First-principles data

Crystal, Symmetry, Method, Hill shear modulus [GPa], Isotropic Young's modulus in the Voigt–Reuss–Hill (VRH) scheme [GPa], Stiffness matrix element C11 [GPa], Stiffness matrix element C12 [GPa], Stiffness matrix element C13 [GPa], Stiffness matrix element C33 [GPa]
InAl3P2Sb2, P-4m2, PET-OMat-S (machine-learned potential), 31.97, 80.98, 108.0, 23.90, 43.06, 84.19